DFT results

At the DFT-r2SCAN level, orthorhombic Sr2Ga3Ge [#69] shows an elastic stiffness constant C44 of 32.4 GPa, an elastic stiffness constant C55 of 56.6 GPa and an elastic stiffness constant C66 of 32.7 GPa. At the r2SCAN+rVV10 level, RuAl(110) deposited on rock salt-structured SrO(001) shows a separation between the metal and substrate slabs of 2.39 Å.